DFT results

r²SCAN predicts that La3ScAl2O9 (P-3m1) has a volume of the conventional unit cell of 173.8 Å³ and a number of atoms in the cell of 15.
r2SCAN+rVV10 predicts that Mg2Hf2OHF13 (P1) has a volume of the conventional unit cell (19 atoms) of 251.9 Å³.
r2SCAN+D3(BJ) predicts that HfZrVSe6 (R3) has a volume of the conventional unit cell (hexagonal axes, 27 atoms) of 632.9 Å³.
r2SCANh predicts that wolframite-type magnesium tungstate has a volume of the conventional unit cell of 130.1 Å³, a number of atoms in the cell of 12 and a volume per atom of 10.84 Å³.
r²SCAN gives La3AuGa3Ge2 (P-62m) a volume of the conventional unit cell (Z = 1) of 209.3 Å³.
SCAN predicts that HfTi2C2N (P3m1) has a volume of the conventional unit cell of 63.78 Å³ and a number of atoms in the cell of 6.
r²SCAN predicts that SrLaAgIn (F-43m) has a volume of the conventional unit cell (16 atoms) of 487.1 Å³.
r²SCAN predicts that TiNbC2 (R-3m) has a volume of the conventional unit cell (hexagonal axes, 12 atoms) of 128.5 Å³ and a volume per atom of 10.71 Å³.
r2SCAN+U gives double perovskite barium nickel tungstate a volume of the conventional unit cell (40 atoms) of 528.8 Å³.
PBEsol gives PbGe2Se3 (Cmcm) a volume of the conventional unit cell of 574.9 Å³ and a number of atoms in the cell of 24.
PET-OMAD-S+D3(BJ) (machine-learned potential) predicts that Sc2Bi2Sb2Se9 (Cm) has a volume of the conventional unit cell of 737.8 Å³ and a number of formula units Z of 2.
MS-B86bl predicts that iridium (I4/mmm) has a volume of the conventional unit cell of 28.81 Å³ and a number of atoms in the cell of 2.